Crystal & Space group & Theory & Remark & Magnetic moment [μB per formula unit] \\
\hline
Ca2Ho3Se6 & C2/m & r²SCAN+rVV10 & 4f moments left out & 0.00 \\
Sc2TeO6 & P321 & HSE06 & - & 0.00 \\
PbSbSeSF & C2/m & r²SCAN+rVV10 & - & 0.00 \\
Mg3TlNiO6 & R-3c & PBE+U & another spin order may be lower & 1.00 \\
Hf2VCo5B2 & P4/mbm & r2SCAN & - & 3.47 \\
full-Heusler Fe2VGa & - & LDA & - & 0.00 \\
Gd2Sc2Si2C & I4/mmm & r2SCAN & - & 0.00 \\
GeAs4O12 & Pbcn & r2SCAN & - & 0.00 \\
NaCrSe2 & C2/m & LDA & not the ground state & 0.00 \\
alpha-MoSi2 & I4/mmm & r2SCAN & - & 0.00 \\
KBaBiCl6 & P-31c & r²SCAN+rVV10 & - & 0.00 \\
CoB2O3F2 & Cmc2_1 & r²SCAN+rVV10 & - & 0.00 \\
LiScO2 & R-3m & r2SCAN & - & 0.00 \\
Ni2TiO4 & Fd-3m & PBEsol & - & 4.00 \\
TlNbS3 & Pnma & r²SCAN+rVV10 & - & 0.00 \\
full-Heusler Mn2VAl & - & optB88-vdW & - & 1.99 \\